Y6CoSb2 (P-62m, No. 189)
functional: r2SCAN+rVV10
mean atoms-in-molecules (AIM) basin volume for Y: 20.2 Å3
mean atoms-in-molecules (AIM) basin volume for Co: 36.6 Å3
mean atoms-in-molecules (AIM) basin volume for Sb: 41.8 Å3

YZr5Si5O20(PO4) (C222, No. 21)
functional: r2SCAN + SOC
VB spin splitting: 0.00 meV
conduction-band spin splitting Δc: 0.00 meV